Calculated properties

HSE06+D3(BJ) predicts that Ti₂Pt₃S₃Se₇ (P3m1, no. 156) (at 4 GPa) has a DOS near EF (about ±0.4 eV) of 0.147 states/eV per atom.

TASK predicts that Ba₃Tl₂O₆ (I4/mmm, no. 139) has a DOS near EF (about ±0.4 eV) of 0.050 states/eV per atom.

DFT (LDA) predicts that ZrNi2Si2 (I4/mmm) has a DOS near EF (about ±0.4 eV) of 0.602 states/eV per atom.

DFT-r2SCAN predicts that Ga substituting for Ni (Ga(Ni)) (next to 8 Al, 5 Ni and 1 Ru) in RuCo₂Ni₃Al₆ (Pmm2, no. 25) (1 in 6) has a DOS near EF (about ±0.4 eV) of 0.308 states/eV per atom, a spin polarisation of the electronic states near the Fermi level of 2.63 %, a total spin moment ms of the cell of 3.136 μB and a largest on-site spin moment of 0.994 μB.

DFT-HSE06 gives WMo2CrC4 (Cm) a DOS near EF (about ±0.4 eV) of 0.163 states/eV per atom.

DFT-r2SCAN gives a neutral Mg-on-Mo antisite defect (Mg(Mo)) in MgMoRh₂ (P4/mmm, no. 123) (32-atom cell) a DOS near EF (about ±0.4 eV) of 0.584 states/eV per atom.

DFT-PBEsol predicts that Bi substituting for Mo (Bi(Mo)) in TaWMo₂N₄ (P3̄m1, no. 164) (1 in 8) has a DOS near EF (about ±0.4 eV) of 0.393 states/eV per atom.

DFT-r2SCAN gives Ge at a substitutional site (Ge(Au)) in Au (1 in 27) (remark: doubtful) a DOS near EF (about ±0.4 eV) of 0.260 states/eV per atom.